r2SCAN+rVV10 predicts that RbLiCdS2 (space group No. 119) has a valence-band separation Ev1 − Ev2 of 0.07 eV.
r2SCAN+rVV10 with HSE06 band edges predicts that interstitial Zn in Zn3BeTe4 (space group P-43m) (in the growth that favours it most) (remark: further charges may be stable) has a formation energy in the -4 charge state with the Fermi level at the valence band maximum of 13.97 eV.
OFR2 predicts that Hf5Te6Se2 (space group No. 12) has a density of states N(E) averaged over approximately EF ± 0.4 eV of 0.459 states/eV per atom.
r2SCAN+rVV10 predicts that stannite Cu2ZnSiTe4 (space group I-42m) has an unsigned quadrupole coupling constant (QCC) of Zn of 3.90 MHz, a position of the highest-frequency peak in the zinc NQR spectrum of 1.17 MHz, an electric field gradient Vzz at Si of 0.132 ×10²¹ V/m², an asymmetry parameter η of the Si EFG tensor of 0.00, an electric field gradient Vzz at Te of 40.3 ×10²¹ V/m² and an asymmetry parameter η of the Te EFG tensor of 0.45.
r²SCAN gives Ca6Cu2Sn7 (space group No. 12) a high-frequency edge of the phonon DOS of 196 1/cm, an average phonon frequency ⟨ω⟩ of 125 1/cm, a first-moment Debye temperature of 239 K, a maximum phonon gap of 0 1/cm, an energy of zero-point lattice vibrations of 23.2 meV per atom and a heat capacity per unit mass at constant volume and 298 K of 0.302 J g⁻¹ K⁻¹.
r2SCAN+rVV10 predicts that Li2AgPuBr8 (space group P-1) has an average volume per atom of 28.6 Å3/atom.
HSE06 gives a vanadium substitutional on Al in Al7BN8 (space group No. 8) (site 4b at 0.34 0.24 0.17) a FWHM at 300 K of the luminescence from electron capture by a centre of charge +1 of 0.69 eV.
r²SCAN predicts that ZrTi3Fe2 (space group P4/mmm) has an Im ε_inter at ħω = 3 eV of 19 and an Im ε_inter at ħω = 5 eV of 8.6.
r²SCAN predicts that Sc3PdZn2 (space group P-3m1) has a bulk modulus K of 94 GPa.
r²SCAN gives La3AlO6 (space group No. 36) (at 600 K) a percentage ratio of third-order to harmonic forces under classical thermal sampling of 22, a percentage share of four-phonon interactions in the scattering of heat-conducting phonons of 14 and a coherence contribution to lattice thermal conductivity in percent of 31.
r2SCAN with HSE06 band edges predicts that the P vacancy in ordered ZnSn0.5Si0.5P2 (space group No. 82) (in the growth that favours it most) has a formation energy in the +1 charge state with the Fermi level at the valence band maximum of 1.10 eV, a formation energy in the 0 charge state with the Fermi level at the valence band maximum of 1.96 eV and a formation energy in the -1 charge state with the Fermi level at the valence band maximum of 3.32 eV.
r²SCAN predicts that Sc2Au4ZnIn (space group No. 166) has a total DOS at the Fermi energy calculated with SOC of 0.42 per eV per atom.
r²SCAN predicts that half-Heusler ZrPtSn has a heat capacity per unit mass at constant volume and 298 K of 0.176 J g⁻¹ K⁻¹.
r²SCAN gives Fe8Al3 (space group No. 166) a maximum local magnetic moment of 2.65 μB, a magnetic polarization J of 1.70 T, an unsigned degree of spin polarisation at EF of 52 % and an E(lowest non-FM order) − E(FM) of 39 meV per magnetic atom.
r2SCAN+rVV10 predicts that PaNCl (space group No. 59) has a shortest Pa–N bond length of 2.26 Å and a shortest Pa–Cl bond length of 2.81 Å.
r²SCAN predicts that ZrZnGe (space group No. 129) has a Zr-4d N(EF) per eV per Zr atom of 0.69, a Zn-3d N(EF) per eV per Zn atom of 0.012, a Ge-4s N(EF) per eV per Ge atom of 0.028 and a Ge-4p N(EF) per eV per Ge atom of 0.097.
r²SCAN predicts that YScSn (space group No. 129) has a mean Bader atomic volume of yttrium of 20.7 Å³, a mean Bader atomic volume of scandium of 15.5 Å³ and a mean Bader atomic volume of tin of 43.4 Å³.
r2SCAN+rVV10 gives ordered Hg0.25Cd0.75S (space group No. 215) (at 300 K) a phononic part of the thermal conductivity of 2.1 W/mK, an isotope-pure lattice thermal conductivity (LTC) of 2.1 W/mK, a κL at 100 nm grain size of 1.6 W/mK, a lattice thermal diffusivity of 1.3 mm²/s, a CV of 1.53 MJ/(m³ K) and an anharmonic phonon line width in % of frequency (heat-capacity-weighted average) of 2.5.
r²SCAN gives interstitial Mg in SrZnO2 (space group Pnma) a difference in total cell magnetic moment (with minus without one interstitial Mg atom) of 0.00 μB.
PBEsol predicts that Hf8NiCo3 (space group No. 123) has an average volume per atom of 17.0 Å3/atom.
r2SCAN+rVV10 predicts that Ta7Se12 (space group No. 12) has a total DOS at the Fermi energy calculated with SOC of 0.38 per eV per atom.
r²SCAN gives Mg4Ag2ZnGa2 (space group No. 2) a Ga 4p electron count per atom (filled states) of 3.1 and an occupied Ga 4p band center relative to the Fermi level of -2.84 eV.
PBEsol gives platinum monosulfide (space group No. 131) (-1.6% biaxial strain in the (110) plane) an E_strain of 4.290 meV per atom and a ⟨σ∥⟩ (tension positive) of -2.275 GPa.
r²SCAN predicts that the (100) face of Co2NiB (space group No. 62) has a surface energy per unit area of 2.74 J/m².